Calculated properties

According to MACE-MPA-0 (machine-learned potential), Heusler TiAlRu₂ has a volume of the unit cell of 228.0 Å³ and a number of atoms in the cell of 16.

According to r2SCAN, tetragonal Hf₄Nb₅H₇ (space group I4mm, No. 107) has a volume of the unit cell of 384.3 Å³ and a number of atoms in the cell of 32.

According to PBEsol, Cs2HgSiSe4 (space group I-4) has a volume of the unit cell (Z = 2) of 523.2 Å³.

At the PBEsol level, Sr6SiGeN6 (space group R3) shows a volume of the unit cell (hexagonal axes, 42 atoms) of 767.4 Å³.

According to r²SCAN+rVV10, rhombohedral Y₂PdSe (space group R-3m, No. 166) has a volume of the unit cell (hexagonal axes) of 289.2 Å³, a number of formula units Z of 3 and a volume per atom of 24.10 Å³.

At the PBEsol level, monoclinic Al₅PSb₃As (space group Cm, No. 8) shows a volume of the unit cell of 519.5 Å³ and a number of atoms in the cell of 20.

At the PET-OMat-S (machine-learned potential) level, hexagonal Fe₇Ge₄ (space group P-6m2, No. 187) shows a volume of the unit cell (Z = 1) of 142.2 Å³ and a volume per atom of 12.92 Å³.

At the PBE+D3(BJ) level, Ga2TeSe (space group R3m) shows a volume of the unit cell (hexagonal axes) of 326.5 Å³ and a number of atoms in the cell of 12.